Simulation summary

formula & space group & functional & electron m* (∥ b) [m_0] & electron effective mass along a direction 11° from [001] [m_0] & electron mass in a direction 11° away from the perpendicular to the b–c plane [m_0] \\
\hline
BaPb$_{2}$SnBr$_{8}$ & P2/m, no. 10 & r2SCAN+rVV10 & 0.34 & 0.76 & 2.8 \\